DFT results

[DFT-r2SCAN] trigonal NaScMo2O8 [P-3m1, No. 164]: EFG V_zz (Na) = -1.02 ×10²¹ V/m², η of the EFG at Na = 0.00, magnitude of C_Q(Na) = 2.56 MHz, highest nuclear quadrupole resonance frequency of sodium = 1.28 MHz, EFG V_zz (Sc) = -1.65 ×10²¹ V/m², η of the EFG at Sc = 0.00
[r2SCAN+U] triclinic CaFeV(P2O7)2 [P1, No. 1]: EFG V_zz (Ca) = 3.94 ×10²¹ V/m², η of the EFG at Ca = 0.97, magnitude of C_Q(Ca) = 3.89 MHz, highest nuclear quadrupole resonance frequency of calcium = 0.749 MHz, EFG V_zz (Fe) = 2.49 ×10²¹ V/m², η of the EFG at Fe = 0.42
[DFT-r2SCAN] Au2Zn2Sn [I4/mmm]: EFG V_zz (Sn) = 3.00 ×10²¹ V/m², η of the EFG at Sn = 0.00
[DFT-r2SCAN] monoclinic Y2Ag7Al3 [P2/m, No. 10]: EFG V_zz (Y) = 5.43 ×10²¹ V/m², η of the EFG at Y = 0.20
[DFT-r2SCAN] monoclinic Ag2Ga2TeS3 [C2, No. 5]: EFG V_zz (Te) = -29.0 ×10²¹ V/m², η of the EFG at Te = 0.81
[DFT-r2SCAN] orthorhombic YbPdAl [Pnma, No. 62]: EFG V_zz (Pd) = 9.43 ×10²¹ V/m², η of the EFG at Pd = 0.32, magnitude of C_Q(Pd) = 151 MHz, highest nuclear quadrupole resonance frequency of palladium = 44.3 MHz, EFG V_zz (Al) = -1.23 ×10²¹ V/m², η of the EFG at Al = 0.03
[r2SCAN+rVV10] PbLa3I3 [I4132]: EFG V_zz (I) = 6.88 ×10²¹ V/m², η of the EFG at I = 0.14, magnitude of C_Q(I) = 114 MHz, highest nuclear quadrupole resonance frequency of iodine = 34.2 MHz
[r2SCAN+rVV10] orthorhombic TlCuNpTe3 [Cmcm, No. 63]: EFG V_zz (Tl) = -4.23 ×10²¹ V/m², η of the EFG at Tl = 0.59, EFG V_zz (Cu) = -0.25 ×10²¹ V/m², η of the EFG at Cu = 0.67, magnitude of C_Q(Cu) = 1.33 MHz, highest nuclear quadrupole resonance frequency of copper = 0.715 MHz
[DFT-r2SCAN] monoclinic Ca3Au4Zn2 [C2/m, No. 12]: EFG V_zz (Zn) = 4.69 ×10²¹ V/m², η of the EFG at Zn = 0.12, magnitude of C_Q(Zn) = 13.8 MHz, highest nuclear quadrupole resonance frequency of zinc = 4.14 MHz
[DFT-r2SCAN] Sr3Rh4Pb13 [Pm-3n]: EFG V_zz (Sr) = 3.63 ×10²¹ V/m², η of the EFG at Sr = 0.00, magnitude of C_Q(Sr) = 26.7 MHz, highest nuclear quadrupole resonance frequency of strontium = 4.46 MHz, EFG V_zz (Rh) = 2.65 ×10²¹ V/m², η of the EFG at Rh = 0.00
[r2SCAN+U+rVV10] Tl2CuCdCl6 [I4/m]: EFG V_zz (Tl) = -3.18 ×10²¹ V/m², η of the EFG at Tl = 0.01, EFG V_zz (Cu) = -14.0 ×10²¹ V/m², η of the EFG at Cu = 0.00, magnitude of C_Q(Cu) = 74.4 MHz, highest nuclear quadrupole resonance frequency of copper = 37.2 MHz
[r2SCAN+rVV10] Ag2IF [Cmce]: EFG V_zz (I) = 17.7 ×10²¹ V/m², η of the EFG at I = 0.46, magnitude of C_Q(I) = 295 MHz, highest nuclear quadrupole resonance frequency of iodine = 85.1 MHz, EFG V_zz (F) = 3.86 ×10²¹ V/m², η of the EFG at F = 0.26
[DFT-r2SCAN] tetragonal MgFeRh [P4/nmm, No. 129]: EFG V_zz (Mg) = 0.67 ×10²¹ V/m², η of the EFG at Mg = 0.00, magnitude of C_Q(Mg) = 3.24 MHz, highest nuclear quadrupole resonance frequency of magnesium = 0.971 MHz, EFG V_zz (Fe) = 0.08 ×10²¹ V/m², η of the EFG at Fe = 0.00
[r2SCAN+rVV10] triclinic C22H24N2NiO8 [P-1, No. 2]: EFG V_zz (N) = -7.00 ×10²¹ V/m², η of the EFG at N = 0.22, magnitude of C_Q(N) = 3.46 MHz, highest nuclear quadrupole resonance frequency of nitrogen = 2.79 MHz, EFG V_zz (Ni) = -2.46 ×10²¹ V/m², η of the EFG at Ni = 0.89
[DFT-r2SCAN] hexagonal InMo3Se3 [P63/m, No. 176]: EFG V_zz (Mo) = -6.53 ×10²¹ V/m², η of the EFG at Mo = 0.74, magnitude of C_Q(Mo) = 3.47 MHz, highest nuclear quadrupole resonance frequency of molybdenum = 0.958 MHz, EFG V_zz (Se) = -7.60 ×10²¹ V/m², η of the EFG at Se = 0.74
[DFT-r2SCAN] NiAu5Zn4 [P4/mmm]: EFG V_zz (Ni) = 1.33 ×10²¹ V/m², η of the EFG at Ni = 0.00, magnitude of C_Q(Ni) = 5.21 MHz, highest nuclear quadrupole resonance frequency of nickel = 2.60 MHz
[r2SCAN+rVV10] Na3Li3HgBr8 [R-3m]: EFG V_zz (Na) = -0.163 ×10²¹ V/m², η of the EFG at Na = 0.89, magnitude of C_Q(Na) = 0.410 MHz, highest nuclear quadrupole resonance frequency of sodium = 0.230 MHz, EFG V_zz (Li) = -0.008 ×10²¹ V/m², η of the EFG at Li = 0.04
[r2SCAN+rVV10] AsOF [Pna21]: EFG V_zz (As) = -29.4 ×10²¹ V/m², η of the EFG at As = 0.34, magnitude of C_Q(As) = 221 MHz, highest nuclear quadrupole resonance frequency of arsenic = 113 MHz, EFG V_zz (O) = 11.8 ×10²¹ V/m², η of the EFG at O = 0.61
[DFT-r2SCAN] Ta2Ru3In [P4/mmm]: EFG V_zz (Ta) = 6.78 ×10²¹ V/m², η of the EFG at Ta = 0.00, magnitude of C_Q(Ta) = 520 MHz, highest nuclear quadrupole resonance frequency of tantalum = 111 MHz, EFG V_zz (In) = -3.84 ×10²¹ V/m², η of the EFG at In = 0.00
[DFT-r2SCAN] trigonal SrYIO6 [P-31c, No. 163]: EFG V_zz (Sr) = -0.085 ×10²¹ V/m², η of the EFG at Sr = 0.00, magnitude of C_Q(Sr) = 0.630 MHz, highest nuclear quadrupole resonance frequency of strontium = 0.105 MHz, EFG V_zz (Y) = 11.5 ×10²¹ V/m², η of the EFG at Y = 0.00
[DFT-r2SCAN] hexagonal Ti6MnSe2 [P-62m, No. 189]: EFG V_zz (Mn) = 1.96 ×10²¹ V/m², η of the EFG at Mn = 0.00, magnitude of C_Q(Mn) = 15.7 MHz, highest nuclear quadrupole resonance frequency of manganese = 4.70 MHz, EFG V_zz (Se) = -4.17 ×10²¹ V/m², η of the EFG at Se = 0.00
[DFT-r2SCAN] monoclinic Sc4Ni2GaGe4 [C2/m, No. 12]: EFG V_zz (Ni) = -1.05 ×10²¹ V/m², η of the EFG at Ni = 0.59, magnitude of C_Q(Ni) = 4.13 MHz, highest nuclear quadrupole resonance frequency of nickel = 2.18 MHz, EFG V_zz (Ga) = -3.94 ×10²¹ V/m², η of the EFG at Ga = 0.63
[DFT-r2SCAN] tetragonal ScRhPtIn [I-4m2, No. 119]: EFG V_zz (In) = -1.45 ×10²¹ V/m², η of the EFG at In = 0.00, magnitude of C_Q(In) = 27.0 MHz, highest nuclear quadrupole resonance frequency of indium = 4.50 MHz
[DFT-r2SCAN] monoclinic Y5ZrN6 [C2/m, No. 12]: EFG V_zz (Zr) = 0.15 ×10²¹ V/m², η of the EFG at Zr = 0.37, magnitude of C_Q(Zr) = 0.617 MHz, highest nuclear quadrupole resonance frequency of zirconium = 0.181 MHz
[DFT-r2SCAN] orthorhombic CaFe2Ge3 [Cmcm, No. 63]: EFG V_zz (Ca) = -0.50 ×10²¹ V/m², η of the EFG at Ca = 0.83, magnitude of C_Q(Ca) = 0.495 MHz, highest nuclear quadrupole resonance frequency of calcium = 0.098 MHz, EFG V_zz (Fe) = -1.17 ×10²¹ V/m², η of the EFG at Fe = 0.03
[DFT-r2SCAN] rhombohedral Cs2NpNb3O12 [R-3m, No. 166]: EFG V_zz (Cs) = 0.21 ×10²¹ V/m², η of the EFG at Cs = 0.00, magnitude of C_Q(Cs) = 0.017 MHz, highest nuclear quadrupole resonance frequency of cesium = 0.004 MHz, EFG V_zz (Np) = 2.85 ×10²¹ V/m², η of the EFG at Np = 0.00
[DFT-r2SCAN] orthorhombic Ca2Pt5Si3 [Ibam, No. 72]: EFG V_zz (Ca) = 2.10 ×10²¹ V/m², η of the EFG at Ca = 0.25, magnitude of C_Q(Ca) = 2.07 MHz, highest nuclear quadrupole resonance frequency of calcium = 0.440 MHz
[DFT-r2SCAN] La4Rh2In5 [P2/m]: EFG V_zz (Rh) = 14.7 ×10²¹ V/m², η of the EFG at Rh = 0.87
[DFT-r2SCAN] monoclinic Y6Au2S [P21/c, No. 14]: EFG V_zz (S) = 0.87 ×10²¹ V/m², η of the EFG at S = 0.99, magnitude of C_Q(S) = 1.47 MHz, highest nuclear quadrupole resonance frequency of sulfur = 0.845 MHz
[DFT-r2SCAN] orthorhombic Na3O(OH) [Ima2, No. 46]: EFG V_zz (H) = 4.40 ×10²¹ V/m², η of the EFG at H = 0.01, magnitude of C_Q(H) = 0.304 MHz, highest nuclear quadrupole resonance frequency of hydrogen = 0.229 MHz
[DFT-r2SCAN] cubic WFe4Ru [F-43m, No. 216]: EFG V_zz (W) = 0.00 ×10²¹ V/m², EFG V_zz (Fe) = -4.45 ×10²¹ V/m², η of the EFG at Fe = 0.00, EFG V_zz (Ru) = 0.00 ×10²¹ V/m²
[r2SCAN+U] SnV3O8 [Cm]: EFG V_zz (Sn) = 9.08 ×10²¹ V/m², η of the EFG at Sn = 0.25